Computed values

According to PET-OMAD-S (machine-learned potential), Be3Cu in C2/m has a unit cell volume (16 atoms) of 138.3 Å³. According to PBEsol, D022-TiGa3 has a unit cell volume of 122.8 Å³, a number of atoms in the cell of 8 and a volume per atom of 15.35 Å³. At the MACE-MPA-0 (machine-learned potential) level, C2 Cr1 Mo3 N2 in P-3m1, no. 164 shows a unit cell volume (8 atoms) of 77.29 Å³ and a volume per atom of 9.662 Å³. At the MACE-MPA-0 (machine-learned potential) level, Ba1 Cd3 Te4 in P4/mmm, no. 123 shows a unit cell volume of 267.7 Å³ and a number of atoms in the cell of 8. According to r2SCAN, Ag1 In1 Te4 Zn2 in I-4, no. 82 has a unit cell volume (Z = 2) of 498.2 Å³ and a volume per atom of 31.14 Å³. According to r2SCAN, Al4 Mg1 N10 Ti5 in P3m1, no. 156 has a unit cell volume (20 atoms) of 198.6 Å³ and a volume per atom of 9.930 Å³. At the HSE06 level, CaTi2O4 in Cmcm shows a unit cell volume (28 atoms) of 300.6 Å³. At the PBE level, Ga4P2AsSb in R3m shows a unit cell volume (hexagonal axes, 24 atoms) of 570.6 Å³ and a volume per atom of 23.77 Å³. According to MACE-MPA-0 (machine-learned potential), cubic diamond (C) has a unit cell volume (8 atoms) of 45.80 Å³. According to r2SCAN+rVV10, Se1 Te8 in C2, no. 5 has a unit cell volume (18 atoms) of 600.8 Å³ and a volume per atom of 33.38 Å³. At the r2SCAN level, Be4 O7 Se1 in F-43m, no. 216 shows a unit cell volume of 405.8 Å³ and a number of atoms in the cell of 48. According to SevenNet-0 (machine-learned potential), As1 Br1 Cu2 in P3m1, no. 156 has a unit cell volume of 82.38 Å³ and a number of atoms in the cell of 4. According to r2SCAN, Ba2HfS2Se2 in I4/mmm has a unit cell volume (Z = 2) of 404.8 Å³. At the LDA level, L10 NiCu shows a unit cell volume (Z = 1) of 20.88 Å³ and a volume per atom of 10.44 Å³. According to MACE-MPA-0 (machine-learned potential), MgZn2Te3 in P3m1 has a unit cell volume of 188.6 Å³ and a number of atoms in the cell of 6. At the PET-OMAD-S (machine-learned potential) level, In1 Sb1 Sn2 in R3m, no. 160 shows a unit cell volume (hexagonal axes, Z = 3) of 337.3 Å³ and a volume per atom of 28.11 Å³.